Simulation summary

Crystal & Space group & Theory & Shear modulus [GPa] & Young's modulus E [GPa] & Poisson's ratio σ & Theoretical density [g/cm3] & Inverse volume compressibility [GPa] & A$_U$ \\
\hline
Nb$_2$MoRu & P4/mmm & DFT-r2SCAN & 100 & 264 & 0.32 & 9.79 & 239 & 0.47 \\
La$_{12}$Fe$_6$Sn & Im$\bar{3}$ & DFT-r2SCAN & 13.8 & 36.7 & 0.33 & 6.41 & 37.0 & 0.03 \\